| crystal | symmetry | theory | result |
|---|---|---|---|
| rock-salt CaO | Fm-3m | DFT (PBEsol) | conventional cell volume (8 atoms) 108.4 Å³ |
| lead zirconate titanate 50/50 (Pb2ZrTiO6) | No. 99 | r2SCAN meta-GGA | conventional cell volume (10 atoms) 136.6 Å³ |
| Ca1 Ga4 O10 Pb3 | No. 1 | DFT (PBEsol) | conventional cell volume 238.0 Å³; number of atoms in the cell 18; volume per atom 13.22 Å³ |
| C1 Mo1 Ti1 | No. 156 | DFT (PBEsol) | conventional cell volume (3 atoms) 36.92 Å³ |
| Al2 Pd6 Sr3 | No. 229 | r2SCAN meta-GGA | conventional cell volume 923.6 Å³; number of formula units Z 4 |
| Ba1 Se2 Te1 | No. 15 | DFT (PBEsol) | conventional cell volume (Z = 4) 474.2 Å³ |
| TaRh8 | I4/mmm | r2SCAN meta-GGA | conventional cell volume 253.8 Å³; number of atoms in the cell 18 |
| gallium antimonate (GaSbO4) | No. 109 | r²SCAN+rVV10 | conventional cell volume 256.3 Å³; number of formula units Z 4 |
| S1 Se2 Sn2 Te1 | No. 156 | HSE06+D3(BJ) | conventional cell volume 149.7 Å³; number of formula units Z 1 |
| As1 Cu2 | No. 129 | PET-OMAD-S (machine-learned potential) | conventional cell volume (Z = 2) 82.46 Å³; volume per atom 13.74 Å³ |
| CsAuO2 | C2/m | r2SCAN meta-GGA | conventional cell volume (8 atoms) 166.1 Å³ |
| ScMgPdAg | F-43m | r2SCAN meta-GGA | conventional cell volume 285.4 Å³; number of atoms in the cell 16 |
| In1 N5 Sc2 Y2 | No. 12 | HISS | conventional cell volume 255.2 Å³; number of formula units Z 2 |
| La8 O32 Pt1 Ta6 U1 | No. 1 | r2SCAN meta-GGA | conventional cell volume (Z = 1) 667.7 Å³; volume per atom 13.91 Å³ |
| strontium triarsenide (SrAs3) | No. 12 | HISS+SOC | conventional cell volume (16 atoms) 404.5 Å³ |
| In1 N4 Sc3 | No. 215 | DFT (PBE) | conventional cell volume 119.8 Å³; number of formula units Z 1; volume per atom 14.98 Å³ |
| Hf3 O8 Si1 | No. 148 | PET-OMat-S+D3(BJ) (machine-learned potential) | conventional cell volume (hexagonal axes, 36 atoms) 371.9 Å³; volume per atom 10.33 Å³ |
| ordered CdSe0.5Te0.5 | No. 160 | PET-OMAD-S (machine-learned potential) | conventional cell volume (hexagonal axes, 12 atoms) 373.4 Å³ |
| Ga3 La2 Pd4 | No. 64 | r2SCAN meta-GGA | conventional cell volume 690.8 Å³; number of formula units Z 4 |
| F3 I1 Zn2 | No. 8 | vdW-DF3-opt1 | conventional cell volume 248.3 Å³; number of formula units Z 2 |
| B1 Co1 Mn1 | No. 46 | AM05 | conventional cell volume 102.3 Å³; number of atoms in the cell 12 |
| rock-salt aluminium arsenide | No. 225 | r2SCAN meta-GGA | conventional cell volume (Z = 4) 145.4 Å³ |
| ordered Sn0.5Si0.5O2 | No. 47 | r2SCAN meta-GGA | conventional cell volume (12 atoms) 121.0 Å³ |
| Ga1 Rh1 Ti1 V1 | No. 216 | HSE06 hybrid DFT | conventional cell volume 229.5 Å³; number of formula units Z 4; volume per atom 14.34 Å³ |
| Cu2MgSnS4 | I-42m | DFT (PBEsol) | conventional cell volume (Z = 2) 323.7 Å³ |
| Au1 Pd3 | No. 139 | HSE06 hybrid DFT | conventional cell volume (8 atoms) 124.7 Å³ |
| Hf4Zr | I4/m | r2SCAN meta-GGA | conventional cell volume 226.3 Å³; number of atoms in the cell 10; volume per atom 22.63 Å³ |
| Ge7 Y3 | No. 12 | r2SCAN meta-GGA | conventional cell volume 840.4 Å³; number of atoms in the cell 40 |
| Sr2CoZnO2S2 | P3m1 | DFT (PBEsol) | conventional cell volume 146.0 Å³; number of formula units Z 1 |
| Ti4TaCo3 | P4/mmm | MACE-MPA-0 (machine-learned potential) | conventional cell volume (8 atoms) 114.1 Å³; volume per atom 14.27 Å³ |
| K2Pd2Sb | R-3m | r²SCAN+rVV10 | conventional cell volume (hexagonal axes) 551.9 Å³; number of atoms in the cell 15 |
| LiMgVO4 | Cmcm | DFT (PBE) | conventional cell volume 309.4 Å³; number of formula units Z 4 |